compound; symmetry; theory; plasma frequency [eV]; rms Fermi velocity [×10⁵ m/s]; resistivity times mean free path [×10⁻¹⁶ Ω m²]; lowest plasma frequency [eV]; highest plasma frequency [eV]; resistivity times mean free path along best axis [×10⁻¹⁶ Ω m²]
tetragonal Dy1 Mg1 Sn1; I4/mmm; r2SCAN; 3.03; 5.16; 28.8; 2.10; 3.41; 23.2